| Crystal | Symmetry | Case | Method | Remark | Result |
|---|---|---|---|---|---|
| NiMgY2O6 | #14 | - | r2SCAN+U | - | effective electron mass in the b direction 2.4 m_0; electron effective mass in a direction tilted 10 degrees from the a axis 4.0 m_0; electron effective mass in a direction tilted 10 degrees from the perpendicular to the ab plane 4.8 m_0 |
| NbCaSi2O7 | #5 | T = 600 K | r²SCAN | - | intragrain lattice thermal conductivity along a for a grain size of 100 nm 2.4 W m⁻¹ K⁻¹; lattice thermal conductivity along the b axis within a single 100 nm grain 1.7 W m⁻¹ K⁻¹; c-axis lattice thermal conductivity of a single 100 nm grain 2.3 W m⁻¹ K⁻¹ |
| Hf3NbN | Pm-3m | - | r²SCAN | - | ω_p 4.63 eV; root-mean-square Fermi velocity 5.32 ×10⁵ m/s; interconnect figure of merit ρλ 12.3 ×10⁻¹⁶ Ω m² |
| CoSi4 | P3121 | - | r²SCAN | metallic, and in good metals electrons carry most of the heat | K/μ 1.66; v_l 7.60 km s⁻¹; transverse sound velocity 4.40 km s⁻¹; average speed of sound 4.88 km s⁻¹; Θ_D 608 K; minimum lattice thermal conductivity κ_min 1.6 W m⁻¹ K⁻¹ |
| NiMg14CaO16 | #47 | T = 600 K | r2SCAN+U | - | third-order force as a percentage of the second-order force for classical thermal displacements 18; percentage of the inverse lifetime of heat-carrying phonons due to four-phonon collisions 8 |
| Sb2TeO6 | #41 | - | GGA-PBEsol | - | calculated E_g (direct) 0.573 eV |
| BaSc2Sb2O | P4/mmm | - | r2SCAN+rVV10 | - | ρλ product along the least favorable axis 89.6 ×10⁻¹⁶ Ω m² |
| Sc3O | #167 | - | LDA | - | calculated E_gap 0.0 eV |
| SnIn2PtIr2Y3 | #38 | - | r²SCAN | - | density of states at the Fermi level 0.72 per eV per atom |
| wurtzite-stannite CdCu2SiS4 | - | - | r2SCAN-L | - | formation enthalpy -0.6 eV atom⁻¹ |
| Al2In | #164 | under biaxial strain of -2% in the (0001) plane | WC | - | D(E) averaged from about 0.2 eV below to about 0.2 eV above E_F 0.412 states/eV per atom; average Fermi velocity 12.80 10⁵ m/s; average in-plane stress (tensile positive) -2.881 GPa |
| Zn3PdY3Si2 | #189 | - | r²SCAN | - | small-sphere absorption in water over the 400–700 nm range 12 μm²/μm³; small-sphere absorption in water over the 700–1350 nm range 5.6 μm²/μm³ |